Computed values

r2SCAN+U run on trigonal Ba₃CoSn₂O₉ (space group P3̄m1) finished: electron effective mass in the ab plane = 3.2 m_e, electron effective mass along the c axis = 24 m_e
DFT-r2SCAN run on orthorhombic Cs₃OsH₇ (space group Fmm2) finished: conduction-band effective mass along b = 0.28 m_e, electron effective mass m_e* along the a direction = 1.3 m_e, electron effective mass along the c axis = 1.6 m_e
r2SCAN+U+rVV10 run on trigonal Rb₃NaMn₂Br₈ (space group P3̄m1) finished: electron effective mass in the ab plane = 0.49 m_e, electron effective mass along the c axis = 0.46 m_e
r2SCAN+rVV10 run on tetragonal (H₅O₂)₂(SeO₄) (space group P4̄2₁c) finished: electron effective mass in the ab plane = 0.65 m_e, electron effective mass along the c axis = 0.74 m_e
DFT-r2SCAN run on triclinic CuWO₄ (space group P1̄) finished: effective mass of electrons (15° from the normal to the a–c plane) = 3.8 m_e, electron effective mass m* along a direction tilted 41° from the reciprocal axis a* = 7.3 m_e, conduction-band effective mass at 41° from the a axis = 28 m_e
r2SCAN+rVV10 run on AgIrCl6 (space group C2) finished: conduction-band effective mass along b = 4.0 m_e, electron effective mass m_e* along the a direction = 4.9 m_e
DFT-r2SCAN run on Bi2MoO6 (space group Pbca) finished: conduction-band effective mass along b = 0.23 m_e, electron effective mass m_e* along the a direction = 0.31 m_e
r2SCAN+U run on monoclinic SrCr(AsO₄)₂ (space group C2/m) finished: electron effective mass m_e* along the a direction = 1.7 m_e, conduction-band effective mass along b = 3.9 m_e
DFT-r2SCAN run on BaSrRu2O8 (space group R-3) finished: electron effective mass in the ab plane = 11 m_e
r2SCAN+U run on triclinic FeAsO₄ (space group P1̄) finished: effective mass of electrons (15° from the normal to the a–c plane) = 14 m_e, electron mass 5° off the ab-plane normal = 32 m_e
DFT-r2SCAN run on trigonal KGaW₂O₈ (space group P3̄m1) finished: electron effective mass in the ab plane = 2.4 m_e, electron effective mass along the c axis = 22 m_e
DFT-r2SCAN run on beta-Na₂PO₃F finished: conduction-band effective mass along b = 0.50 m_e, electron effective mass m_e* along the a direction = 0.55 m_e, electron effective mass along the c axis = 0.56 m_e
r2SCAN+rVV10 run on monoclinic Ba₄SbAsCl₂ (space group P2/m) finished: conduction-band effective mass along the bc-plane normal = 0.44 m_e, conduction-band effective mass along b = 0.47 m_e, electron effective mass along the c axis = 0.49 m_e
DFT-r2SCAN run on orthorhombic Ca₃C₃Cl₂ (space group Cmcm) finished: electron effective mass along the c axis = 0.45 m_e, conduction-band effective mass along b = 0.87 m_e, electron effective mass m_e* along the a direction = 1.1 m_e
DFT-r2SCAN run on rhombohedral Li₄Ho₃TmS₈ (space group R3̄m) finished: electron effective mass in the ab plane = 0.48 m_e, electron effective mass along the c axis = 0.60 m_e
r2SCAN+U run on orthorhombic GdYFe₂O₆ (space group Pmc2₁) finished: electron effective mass along the c axis = 2.5 m_e, conduction-band effective mass along b = 7.1 m_e, electron effective mass m_e* along the a direction = 8.9 m_e
r2SCAN+rVV10 run on trigonal RaCd₂P₂ (space group P3̄m1) finished: electron effective mass in the ab plane = 0.11 m_e, electron effective mass along the c axis = 0.13 m_e
r2SCAN+rVV10 run on monoclinic Rb₂PbHfTe₄ (space group P2/m) finished: conduction-band effective mass along b = 0.19 m_e, m_e* along [101] = 1.6 m_e
r2SCAN+rVV10 run on monoclinic KLiNpTe₃ (space group P2₁/m) finished: electron effective mass at 4° from [101] = 5.6 m_e, m_e* along [101̄] = 44 m_e
DFT-r2SCAN run on trigonal AcAlOsO₆ (space group P312) finished: electron effective mass in the ab plane = 3.6 m_e, electron effective mass along the c axis = 2.1 m_e
r2SCAN+U run on triclinic Cd₂FeNpO₆ (space group P1̄) finished: conduction-band effective mass at 18° from the a axis = 3.7 m_e, electron effective mass at 19° from [110] = 4.2 m_e, electron mass 15° off the ab-plane normal = 4.4 m_e
DFT-r2SCAN run on monoclinic Cs₃Tl₂PuO₆ (space group C2/m) finished: conduction-band effective mass at 8° from the a axis = 2.9 m_e, electron mass 8° off the ab-plane normal = 6.9 m_e
DFT-r2SCAN run on trigonal NaAcRuH₆ (space group P3m1) finished: electron effective mass in the ab plane = 0.67 m_e, electron effective mass along the c axis = 0.83 m_e
DFT-r2SCAN run on ε-Bi₂O₃ finished: conduction-band effective mass along b = 0.42 m_e, electron effective mass m_e* along the a direction = 0.66 m_e, electron effective mass along the c axis = 0.89 m_e